Computed values

compound  space group  system  theory  result
NaSeO2Br  P2_1/m  -  r2SCAN  average volume per atom 18.2 Å³ per atom
BaSrH2F6  C2/c  -  r2SCAN  5p orbital population per Ba atom (occupied states) 5.9; mean energy of the filled barium 5p states measured from the valence band edge -8.56 eV; 1s orbital population per H atom (occupied states) 0.3; mean energy of the filled hydrogen 1s states measured from the valence band edge -5.80 eV; 2p orbital population per F atom (occupied states) 5.7; mean energy of the filled fluorine 2p states measured from the valence band edge -1.40 eV
W3MoCu2Al10  P4/mmm  (001) biaxial strain, ε = +0.5%  PET-OMat-S (machine-learned potential)  average volume per atom 14.9 Å³ per atom
Rb3TiCl6  P-1  -  r²SCAN+U+rVV10  DOS effective mass md* of the conduction band 7.5 m0; conduction-band effective DOS at room temperature 5.2e+20 cm^-3; spacing of the two lowest conduction bands in the spin channel of the CBM 0.00 eV; ΔE from CBM to opposite-spin CBM 0.60 eV; hole effective mass 13 m0; hole DOS effective mass 8.8 m0
Co5Pt  P-62m  -  r2SCAN  density ρ 11.74 g/cc; cohesive energy 4.89 eV atom⁻¹; density of states at the Fermi level 0.81 per eV per atom
lanthanum oxynitrate (LaO(NO3))  Pcca  -  r²SCAN+rVV10  abs(CQ) for N 0.456 MHz; max. NQR freq. (N) 0.401 MHz
CaMn7O12  Im-3  -  r²SCAN+U  absorption cross section per unit volume of a small sphere in water from 400 to 700 nm 12 μm²/μm³; absorption cross section per unit volume of a small sphere in water from 700 to 1350 nm 20 μm²/μm³
elpasolite K2LiAlH6  -  under an applied pressure of 4.5 GPa  GW (G₀W₀@PBE)  calculated bandgap energy 4.89 eV
Ni7Sb  Fm-3m  -  PBEsol  elastic stiffness constant C44 110.6 GPa; maximum atom-resolved spin moment 0.499 Bohr magnetons; Poisson's ratio (Hill) 0.333; aggregate compressional wave velocity VP 5.673 km s⁻¹; aggregate shear-wave velocity VS 2.840 km s⁻¹; Debye temperature from elastic constants 421.0 K
MnPtSe4  P2/m  -  r²SCAN+rVV10  magnetic moment 0.00 Bohr magnetons per atom
Mg3Pt2Au  P4/mmm  -  r2SCAN  worst-axis resistivity scaling figure of merit ρ0 × λ 13.7 ×10⁻¹⁶ Ω m²
Li3Al2CrO6  C2/m  -  HSE06  calculated bandgap energy 5.71 eV